| crystal | space group | case | theory | remark | result |
|---|---|---|---|---|---|
| In2 Mg1 O4 | No. 74 | - | r2SCAN meta-GGA | without LO-TO splitting | ω_max(Γ) 666 1/cm |
| hexagonal MoSe2(0001)/hexagonal MgTe(10-10) junction | - | - | r2SCAN+rVV10 | - | ideal work of separation 0.218 J m-2; minimum atom–atom distance between film and substrate 3.13 angstrom; interface dipole barrier -0.499 eV |
| B2 Ru5 Zn1 Zr2 | No. 127 | - | r2SCAN meta-GGA | - | Vzz(Zr) 5.41 ×10²¹ V/m²; EFG asymmetry parameter η at the Zr site 0.81; magnitude of CQ(Zr) 23.0 MHz; highest nuclear quadrupole resonance frequency of zirconium 6.28 MHz; Vzz(Zn) 0.99 ×10²¹ V/m²; EFG asymmetry parameter η at the Zn site 0.00 |
| Cu1 Mn4 Te8 | No. 216 | - | DFT (PBEsol) | - | elastic constant C44 18.72 GPa; highest spin moment of any atom 2.939 μ_B; VRH Poisson's ratio 0.288; polycrystalline longitudinal sound velocity 3.055 km s⁻¹; transverse sound velocity vt of the polycrystalline aggregate 1.667 km s⁻¹; Debye characteristic temperature from elastic data 191.9 K |
| Cu1 Te2 Zr1 | No. 11 | - | r2SCAN+rVV10 | - | average volume per atom 24.7 Å^3/atom |
| Al3 Cu1 Se5 | No. 1 | - | r2SCAN meta-GGA | - | maximum Pockels coefficient r_max 2.34 pm/V; maximum electro-optic figure of merit n³r 35.5 pm/V; maximum electro-optic figure of merit n³r/ε (ε along the field) 4.18 pm/V |
| Pd2 Ti1 | No. 139 | under uniaxial strain of -3% in the [001] direction | DFT (PBEsol) | - | average volume per atom 14.8 Å^3/atom |
| a-Si16.5Al11.9Y10.6B3.4O29.4N28.2 | - | - | r2SCAN+rVV10 | a learned potential made the glass | mass per unit volume 3.588 g/cm^3; elastic modulus 149.681 GPa; mean cation coordination number 4.623; average nearest-neighbor bond length 1.976 angstrom; energy of formation -2.270 eV atom⁻¹ |
| Ga1 Pd8 V2 | No. 12 | - | r2SCAN meta-GGA | - | net magnetic moment μ 0.00 Bohr magnetons per atom |
| K2S | Fm-3m | on the r2SCAN+rVV10 structure | HSE06 hybrid DFT | - | computed Eg^dir 3.57 eV |
| Fe3 Mn1 Ti2 | No. 194 | - | r2SCAN+DMFT at 600 K with a fixed double counting, paramagnetic, with an assumed rate for phonons | - | electrical resistivity at 600 K from dynamical mean-field theory 93 micro-ohm cm |
| Fe2 Ir1 | No. 63 | - | r2SCAN with spin–orbit coupling | - | MAE/V 2.38 MJ/m³; magnetic anisotropy ΔE 0.29 meV per magnetic atom; anisotropy field 2.9 T; magnetic hardness parameter √(K/(μ₀M_s²)) 0.83; theoretical maximum energy product 867 kJ/m³; spin magnetization μ₀M 2.09 T |
| Ag1 Al8 Pd2 | No. 12 | - | r2SCAN meta-GGA | - | Pd 4d orbital occupancy per atom 9.3; barycentre of the filled part of the Pd 4d band referenced to the Fermi energy -4.62 eV; Ag 4d orbital occupancy per atom 9.7; barycentre of the filled part of the Ag 4d band referenced to the Fermi energy -6.21 eV; Al 3p orbital occupancy per atom 2.2; barycentre of the filled part of the Al 3p band referenced to the Fermi energy -4.27 eV |
| Fe1 La1 Y2 | No. 62 | - | r2SCAN meta-GGA | - | Vzz(Fe) 4.72 ×10²¹ V/m²; EFG asymmetry parameter η at the Fe site 0.12 |
| amorphous Ge40Si28Se32 | - | - | r2SCAN with HSE06's shift | a learned potential made the glass | optical constant n at 1550 nm 3.684 |
| Ce1 Cl1 Te1 | No. 129 | T = 600 K | r2SCAN+rVV10 | - | intragranular κ_lat along the a axis (grain size 100 nm) 1.9 W/m-K; lattice thermal conductivity along the b axis within a single 100 nm grain 1.9 W/m-K; lattice thermal conductivity κL of an individual 100 nm crystallite along the c axis 1.3 W/m-K |
| Al7 Ca1 Cu2 Y2 | No. 166 | - | r2SCAN meta-GGA | - | electronic density of states at the Fermi level N(EF) 0.38 per eV per atom |
| O12 Sc6 Te1 | No. 148 | neutral O vacancy (VO), Wyckoff position 18f (0.03, 0.19, 0.88), in the O-rich limit | r2SCAN meta-GGA | - | formation energy without structural relaxation 4.66 eV; change in net magnetic moment 0.0 μ_B |
| Mo1 Sb2 Zr6 | No. 189 | 121Sb Mössbauer spectrum | r2SCAN meta-GGA | - | antimony isomer shift referenced to InSb 2.12 mm/s; eQV_zz(Sb) -0.39 mm/s; Vzz(Sb) 0.90 ×10²¹ V/m²; EFG asymmetry parameter η at the Sb site 0.00 |
| Bi1 F2 O2 Y1 | No. 115 | - | r2SCAN shifted to the HSE06 gap with spin–orbit coupling | - | static refractive index n(0) 2.08; ε_inf 4.34; real refractive index (589 nm) 2.16; Δn (long-wavelength limit) 0.005; birefringence Δn at 589 nm 0.002; Abbe value 19 |
| Cu9 Ga2 Ge1 | No. 123 | - | r2SCAN meta-GGA | - | average Bader volume of Cu 11.8 Å³; average Bader volume of Ga 12.8 Å³; average Bader volume of Ge 14.8 Å³ |
| Al3 Co1 Sc3 Si2 | No. 189 | - | r2SCAN meta-GGA | - | formation energy -0.75 eV atom⁻¹ |
| Ag1 Ce1 O1 Te1 | No. 129 | - | r2SCAN meta-GGA | - | energy above the convex hull 0.0 meV/atom; cohesive energy per atom 5.04 eV atom⁻¹; crystal density 7.41 g/cm^3; formation enthalpy with spin-orbit coupling -2.041 eV atom⁻¹ |
| Ca3 H2 Pb1 | No. 63 | - | HSE06 with spin–orbit coupling | - | intrinsic σ/τ along the a axis at room temperature 0.0096 ×10¹⁸ per Ω m s; intrinsic σ/τ along the a axis at 600 K 0.28 ×10¹⁸ per Ω m s; intrinsic σ/τ along the a axis at 900 K 0.98 ×10¹⁸ per Ω m s; undoped conductivity σ along lattice vector b divided by scattering time τ at room temperature 0.0033 ×10¹⁸ per Ω m s; undoped conductivity σ along lattice vector b divided by scattering time τ at 600 K 0.11 ×10¹⁸ per Ω m s; undoped conductivity σ along lattice vector b divided by scattering time τ at 900 K 0.55 ×10¹⁸ per Ω m s |
| Na2 O2 Pd1 | No. 71 | O vacancy (VO) | HSE06 hybrid DFT | - | trap level Et − Ev (0/1-) 2.36 eV; trap depth Ec − Et (0/1-) 0.75 eV |
| tetragonal NiF2(100)/tetragonal Ca4Sb2O(001) junction | - | - | r2SCAN+rVV10 | - | ideal work of separation 1.19 J m-2; minimum atom–atom distance between film and substrate 2.14 angstrom; interface dipole barrier 1.81 eV |
| Ca2AuAl7 | P4mm | - | r2SCAN meta-GGA | - | plasma energy 4.20 eV; rms Fermi velocity ⟨v_F²⟩^(1/2) 8.03 ×10⁵ m/s; ρ0λ product 23.8 ×10⁻¹⁶ Ω m²; ħω_p,min 1.57 eV; highest plasma frequency ωp in any direction 5.03 eV; resistivity–mean free path product along the best axis 16.9 ×10⁻¹⁶ Ω m² |
| Ni2RuRh3 | Fddd | - | r2SCAN with spin–orbit coupling | - | orbital moment μL of Ni for spins parallel to the c axis 0.039 μ_B |
| Au1 Ga1 Sc1 Zn1 | No. 216 | - | r2SCAN meta-GGA | - | average Bader volume of Sc 10.8 Å³; average Bader volume of Au 24.2 Å³; average Bader volume of Zn 14.2 Å³; average Bader volume of Ga 18.8 Å³ |
| WSe2 on GeH | - | - | r2SCAN+rVV10 | - | binding energy per unit area 10.00 meV Å⁻²; interlayer distance 2.711 angstrom; interfacial dipole step ΔV -0.006 eV |
| CaS2 | Immm | - | DFT (PBEsol) | - | lowest q = 0 optical phonon frequency ν_opt (minus sign if imaginary) 124.9 1/cm |
| N1 S1 Y2 | No. 194 | - | r2SCAN meta-GGA | - | Vzz(S) 2.74 ×10²¹ V/m²; EFG asymmetry parameter η at the S site 0.00; magnitude of CQ(S) 4.60 MHz; highest nuclear quadrupole resonance frequency of sulfur 2.30 MHz |